First-principles data

ZrTa(PO4)3 (R3c, no. 161) was studied in DFT-r2SCAN, where its mean Bader charge (Zr) equals 2.84 e, its mean Bader charge (Ta) equals 3.18 e, its mean Bader charge (P) equals 3.93 e and its mean Bader charge (O) equals -1.48 e.
Cr2(SO4)3 (P2_1/c, no. 14) was studied in r2SCAN+U, where its mean Bader charge (Cr) equals 2.04 e, its mean Bader charge (S) equals 4.15 e and its mean Bader charge (O) equals -1.38 e.